Computed values

Within r2SCAN+rVV10, AuLa₂N in Pnma is found to have an energy above hull of 75 meV/atom, a cohesive energy of 5.42 eV/atom, a states at Fermi level of 0.47 per eV per atom, an unenhanced Sommerfeld coefficient of 4.40 mJ/(mol K²), a density of 8.05 g/cm³ and a formation energy with spin-orbit coupling of -1.164 eV/atom.
Hf₅Ge₃P in P6₃/mcm was studied in DFT-r2SCAN, where its energy above hull equals 3 meV/atom, its cohesive energy equals 6.11 eV/atom, its states at Fermi level equals 0.34 per eV per atom, its unenhanced Sommerfeld coefficient equals 7.20 mJ/(mol K²), its density equals 11.69 g/cm³ and its formation energy with spin-orbit coupling equals -0.909 eV/atom.